PET-OMAD-S (machine-learned potential) gives Y2O2Te (space group I4/mmm, tetragonal) an atomic volume of 18.3 A^3/atom.

HSEsol gives Pt2Ni (space group I4/mmm, tetragonal) a magnetic moment of 0.57 μB/atom.

DFT (r2SCAN) gives Pd3Cu2Ga (space group Cmmm, orthorhombic) an atomic volume of 13.5 A^3/atom.

r2SCAN with HSE06 band edges predicts that V on Sn's site in Ca2PtSnO6 (space group P21/c) (in the growth that favours it most) has a midgap formation energy of 1.18 eV.

DFT (r2SCAN) gives Mg2PtGe (space group P2_1/m, monoclinic) a 44 component of the elastic stiffness tensor in Voigt notation of 26.2 GPa, a 55 component of the elastic stiffness tensor in Voigt notation of 18.0 GPa, a 66 component of the elastic stiffness tensor in Voigt notation of 59.3 GPa, a 15 component of the elastic stiffness tensor in Voigt notation of 10.1 GPa, a 25 component of the elastic stiffness tensor in Voigt notation of 10.9 GPa and a 35 component of the elastic stiffness tensor in Voigt notation of 7.9 GPa.

DFT (r2SCAN) predicts that YbNi2Ge (space group P63/mmc) has a density of states at the Fermi level of 0.95 per eV per atom.

DFT (r2SCAN) gives MgRh2Sb (space group Fm-3m) a partial DOS of Rh 4d states at E_F per eV and Rh atom of 0.70, a partial DOS of Sb 5s states at E_F per eV and Sb atom of 0.12 and a partial DOS of Sb 5p states at E_F per eV and Sb atom of 0.38.

PET-OMat-S (machine-learned potential) gives the (100) face of IrNiSi (space group P4/nmm, tetragonal) (12.2 Å thick film) (remark: doubtful: the cell isn't fully relaxed) an E_surf of 2.04 J/m2.

r2SCAN+U gives BaMn3O6 (space group C2/m) an EFG tensor eigenvalue V_zz for Ba of -8.18 ×10²¹ V/m², an EFG asymmetry (Ba) of 0.41, a magnitude of the Ba quadrupole coupling constant of 46.7 MHz and a position of the highest-frequency peak in the barium NQR spectrum of 24.0 MHz.

DFT (r2SCAN) gives Ag9InGa2 (space group P4/mmm, tetragonal) a ΔH_f of 0.00 eV atom⁻¹.

r2SCAN+U+rVV10 gives BaAgCu2Cl6 (space group P-1, triclinic) an EFG tensor eigenvalue V_zz for Cu of 4.33 ×10²¹ V/m², an EFG asymmetry (Cu) of 0.50, a magnitude of the Cu quadrupole coupling constant of 23.0 MHz and a position of the highest-frequency peak in the copper NQR spectrum of 12.0 MHz.

DFT (r2SCAN) predicts that TiFeAs2 (space group P-3m1, trigonal) has an incompressibility of 87 GPa.